C4H18N2O9P2 [P-1]
functional: r2SCAN+rVV10
carbon 2p occupation number per atom: 2.8
occupied C 2p band centre relative to the VBM: -4.56 eV
hydrogen 1s occupation number per atom: 0.5
occupied H 1s band centre relative to the VBM: -5.49 eV
phosphorus 3p occupation number per atom: 1.1
occupied P 3p band centre relative to the VBM: -5.26 eV

RuNiPt6Rh4 [P-1]
functional: r²SCAN
computed band gap: 0.00 eV

Ru3Mo [Pmm2]
functional: r²SCAN
average phonon frequency of the Mo atoms: 180 cm-1
average phonon frequency of the Ru atoms: 180 cm-1

CaNb2O6 (calcium metaniobate) [Pbcn], conduction electrons
functional: r2SCAN + SOC
remark: The electrons are so heavy that they may hop rather than move in bands, which the calculation assumes
(PF/τ)_max (300 K): 13 ×10¹⁰ W/(m K² s)
(PF/τ)_max (600 K): 17 ×10¹⁰ W/(m K² s)
(PF/τ)_max (900 K): 17 ×10¹⁰ W/(m K² s)

Sc6PS2 [C2/m]
functional: r²SCAN
E_form: -1.28 eV atom⁻¹

InSr2O3F [P4/nmm]
functional: r²SCAN
zz component of the In electric-field-gradient tensor in its principal axis system: 9.33 ×10²¹ V/m²
electric field gradient asymmetry η at the indium nucleus: 0.00
In quadrupolar coupling constant CQ (absolute value): 174 MHz
In NQR frequency ν_NQR (highest line): 29.0 MHz
zz component of the F electric-field-gradient tensor in its principal axis system: -0.134 ×10²¹ V/m²
electric field gradient asymmetry η at the fluorine nucleus: 0.00

In2Sc3Se6 [C2/m]
functional: r2SCAN+rVV10
imaginary part of the dielectric constant due to interband transitions at 0.5 eV: 4.2
imaginary part of the dielectric constant due to interband transitions at 0.75 eV: 2.0
imaginary part of the dielectric constant due to interband transitions at 1 eV: 0.79
imaginary part of the dielectric constant due to interband transitions at 1.25 eV: 1.4
imaginary part of the dielectric constant due to interband transitions at 1.5 eV: 3.0
imaginary part of the dielectric constant due to interband transitions at 2 eV: 4.3

Al2Se5 [I4/m]
functional: r2SCAN+rVV10
band-gap shift per unit pressure: 18.5 meV/GPa
computed V(dE_g/dV): -0.52 eV
computed dE_g^dir/d ln V: -0.93 eV
bulk modulus: 27.9 GPa